r2SCAN+U predicts that Sr2Pb2GdCu3O8 [P4/mmm] has a calculated Eg^dir of 1.00 eV and a calculated SOC-corrected band gap of 0.88 eV.

r2SCAN gives Ag₄CdGe₂S₇ [Cc] a ΔEf of -0.38 eV per atom.

r2SCAN+rVV10 gives Mg3SiPN5 [P21] a calculated Eg^dir of 4.64 eV.

r2SCAN predicts that PbSi₅C₃Ge₃ [P3m1] has a ΔEf of 0.26 eV per atom.

r2SCAN gives CaAu₄Zn₆ [P6̄m2] a plasma frequency ωp of 5.66 eV, an rms band velocity at the Fermi level of 7.86 ×10⁵ m/s, a ρλ of 13.1 ×10⁻¹⁶ Ω m², a smallest intraband plasma frequency of 4.63 eV, a Drude plasma energy (maximum over directions) of 7.28 eV and a best-axis ρλ of 8.89 ×10⁻¹⁶ Ω m².

PBEsol predicts that HfSn₃S₇Se [R3m] has a direction-averaged hole mass mh (harmonic mean) of 0.836 mₑ.

r2SCAN with HSE06's shift gives amorphous P10Se77S13 (remark: a learned potential made the glass) a real part of the refractive index at 1550 nm of 2.522.

r2SCAN+rVV10 gives amorphous Ge19In16As5Se60 (remark: a learned potential made the glass) a dens. of 4.868 g cm⁻³, a Young's modulus of elasticity of 24.242 GPa, a mean coordination number ⟨r⟩ of 3.097, a mean nearest-neighbour bond distance of 2.549 Å and a formation energy E_f of -0.324 eV per atom.

r2SCAN predicts that Ti₂FeCu [Fm3̄m] has a Curie point of 823 K, a molecular-field ordering temperature of 964 K, a TCW of 964 K and a magnon bandwidth of 358 meV.

r2SCAN+rVV10 gives monoclinic Ga₂Se₃(010) deposited on trigonal Si₃N₄(101̄0) a work of separation of 1.58 J m⁻², a minimum distance across the interface d_min of 1.90 Å and an interfacial dipole of 1.02 eV.

mBEEF predicts that Mo₃Ru₃Ga₂ [R3m] (+2% biaxial strain in the (0001) plane) has a density of states within about 0.2 eV of the Fermi energy of 0.295 states/eV per atom.

r2SCAN+U shifted to the HSE06 gap gives TlBe₂VF₈ [R3̄] an absorption threshold for vertical transitions at α = 1 μm⁻¹ of 6.09 eV, a calculated onset–gap separation (E_onset − E_gap) of 2.29 eV, an absorption threshold for vertical transitions at α = 10 μm⁻¹ of 7.28 eV, an absorption coefficient at 589 nm from direct transitions of 0.00 per μm and a theoretical maximum power conversion efficiency of a 0.5 μm thick solar cell from direct absorption of 0.0 %.

r2SCAN+SOC gives Ba₃SrCa₂Te₆ [C2/m] an undoped Seebeck coefficient at 900 K of -284 uV/K.

r2SCAN with HSE06 band edges gives Li on Mg's site in Mg4P6N12S [I-43m] (remark: further charges may be stable) a N_unpaired (q = 0) of 1 and a N_unpaired (q = -1) of 0.00.

HSE06 gives AuAl₆Si₂ [P6̄2m] (remark: doubtful: it includes the strain energy of another functional's geometry) a ΔEf of -0.03 eV per atom.

r2SCAN+rVV10 gives C11H17Cl3O4 [P21] a hole effective mass along the b axis of 4.6 mₑ.